DFT results

Hf5BN4 in #87 by r²SCAN -> thermal expansion at 300 K (a) 6.3 ppm/K, thermal expansion at 300 K (b) 6.3 ppm/K, thermal expansion at 300 K (c) 6.9 ppm/K
Ru3IrO8 in #71 by r²SCAN -> thermal expansion at 300 K (a) 1.1 ppm/K, thermal expansion at 300 K (b) 6.0 ppm/K, thermal expansion at 300 K (c) 6.4 ppm/K
MnCoGe in #156 by r²SCAN -> thermal expansion at 300 K (a) 14.2 ppm/K, thermal expansion at 300 K (b) 14.2 ppm/K, thermal expansion at 300 K (c) 5.0 ppm/K
3R-LaCuO2 by r²SCAN -> thermal expansion at 300 K (a) 3.4 ppm/K, thermal expansion at 300 K (b) 3.4 ppm/K, thermal expansion at 300 K (c) 3.9 ppm/K
Ba3Lu4O9 in #146 by r²SCAN -> thermal expansion at 300 K (a) 8.5 ppm/K, thermal expansion at 300 K (b) 8.5 ppm/K, thermal expansion at 300 K (c) 10.4 ppm/K
Nb3B2 in P4/mbm by r²SCAN -> thermal expansion at 300 K (a) 5.0 ppm/K, thermal expansion at 300 K (b) 5.0 ppm/K, thermal expansion at 300 K (c) 5.7 ppm/K; vs expt.: linear thermal expansion coefficient = 13.8 10⁻⁶/K (300 to 1300 K)